r²SCAN+rVV10 predicts that P2_1/m MoTe2(001) on top of R-3m YOF(01-12) (remark: this method failed a lab check: work of separation) has a work of separation of 0.323 J/m^2.

r²SCAN+rVV10 predicts that Pnma NiSi(011) on top of Fdd2 Ba3P4(010) (remark: this method failed a lab check: work of separation) has a work of separation of 1.30 J/m^2.

r²SCAN+rVV10 gives Pnma MoO3(100) on top of R-3c Al2O3(11-23) a work of separation of 0.797 J/m^2, a minimum interfacial distance of 1.83 angstrom and a potential step due to the interface dipole of 0.586 eV.

r²SCAN+rVV10 predicts that Pm-3m ScAl3(111) on top of R-3c InF3(01-12) (remark: this method failed a lab check: work of separation) has a work of separation of 1.40 J/m^2.

r²SCAN+rVV10 gives P-3m1 BaMg2As2(0001) on top of P-3m1 La2O2S(0001), coincidence cell 3 a work of separation of 0.922 J/m^2, a minimum interfacial distance of 2.02 angstrom and a potential step due to the interface dipole of 0.953 eV.

r²SCAN+rVV10 gives Fddd TiSi2(111) on top of Cmcm Y3Ge4(001), coincidence cell 2 a work of separation of 1.98 J/m^2, a minimum interfacial distance of 2.44 angstrom and a contact potential difference (CPD) of 1.60 eV.

r²SCAN+rVV10 gives P6_3/mmc Mg(10-10) on top of I4/m Ga2Te5(101), coincidence cell 4 (remark: this method failed a lab check: work of separation) a work of separation of 1.16 J/m^2.

r²SCAN+rVV10 predicts that Ni(111) on B-ended W2B(001) (CuAl2 structure) (remark: this method failed its lab check) has a work of separation of 4.59 J/m^2, an effective work of adhesion min(W_sep, 2γ_metal) of 4.59 J/m^2 and a contact angle (CA) of 31 deg.

r²SCAN+rVV10 gives P4_2/mnm IrO2(100) on top of P6_3/mmc Sc2O2S(0001) (remark: this method failed a lab check: work of separation) a work of separation of 2.16 J/m^2.

r²SCAN+rVV10 gives Fm-3m Li2O(111) on top of Cmc2_1 SrBi2Ta2O9(110) a work of separation of 0.75 J/m^2, a minimum interfacial distance of 1.80 angstrom and a potential step due to the interface dipole of -1.44 eV.

r²SCAN+rVV10 predicts that Pm-3m LaAlO3(100) on top of Pna2_1 ZnGeN2(010) has a work of separation of 2.43 J/m^2, a minimum interfacial distance of 1.84 angstrom and a potential step due to the interface dipole of -1.43 eV.

r²SCAN+rVV10 gives P4/mmm MnPt(101) on top of Pnma NdRhO3(011) (remark: this method failed a lab check: work of separation) a work of separation of 2.22 J/m^2.

r²SCAN+rVV10 predicts that P-6m2 InSe(0001) on P4mm BaTiO3(100) has a work of separation of 0.34 J/m^2, a minimum interfacial distance of 3.07 angstrom and a potential step due to the interface dipole of -0.24 eV.

r²SCAN+rVV10 gives Fm-3m Pt(111) on Pnma NiSi(011), fit 2 a work of separation of 4.16 J/m^2, a minimum interfacial distance of 2.27 angstrom and a contact potential difference (CPD) of 1.10 eV.

r²SCAN+rVV10 predicts that F-43m SiC(110) on Fd-3m La2Hf2O7(110) has a work of separation of 1.39 J/m^2, a minimum interfacial distance of 1.67 angstrom and a potential step due to the interface dipole of 1.46 eV.

r²SCAN+rVV10 gives R-3c LaCuO3(01-12) on top of R-3m Sb(0001) a work of separation of 1.97 J/m^2, a minimum interfacial distance of 1.97 angstrom and a contact potential difference (CPD) of 2.08 eV.